DFT results

## Fe2Ti6O15 [Pmm2]
r²SCAN+U results
magnetic moment per formula unit: 0.00 μB

## V2CrRh9 [P4/mmm]
DFT (r2SCAN) results
magnetic moment per formula unit: 1.89 μB

## CoRu [P63/mmc]
DFT (r2SCAN) results
magnetic moment per formula unit: 0.00 μB

## SrFe2TeO6 [Cmc21]
DFT (r2SCAN) results
magnetic moment per formula unit: 0.00 μB

## RbK2GdS3 [P213]
PBE+U results
remark: another spin order may be lower
magnetic moment per formula unit: 7.0 μB

## BaThN2 [P63/mmc]
DFT (PBEsol) results
magnetic moment per formula unit: 0.00 μB

## FePtGa2 [P4/mmm]
DFT (LDA) results
magnetic moment per formula unit: 0.32 μB

## SiO2 [Cm]
r²SCAN+rVV10 results
magnetic moment per formula unit: 0.00 μB

## Pt2InSe3 [P-3m1]
r²SCAN+rVV10 results
magnetic moment per formula unit: 0.00 μB

## Hg3Cd3Sb4Se12 [R3]
DFT (r2SCAN) results
magnetic moment per formula unit: 0.00 μB

## Ag3Au2In5Se10 [C2]
r²SCAN+rVV10 results
magnetic moment per formula unit: 0.00 μB

## Cu2CrO5 [I41/a]
r²SCAN+U results
magnetic moment per formula unit: 0.00 μB

## K2BaMgPt [P4/nmm]
DFT (PBEsol) results
magnetic moment per formula unit: 0.00 μB

## Sc3TiMnP5 [P-3m1]
r²SCAN+rVV10 results
magnetic moment per formula unit: 0.00 μB

## ThNb2O7 [C2/m]
DFT (r2SCAN) results
magnetic moment per formula unit: 0.00 μB

## Zr2N2Se [P63/mmc]
hybrid DFT (HSE06) results
magnetic moment per formula unit: 0.00 μB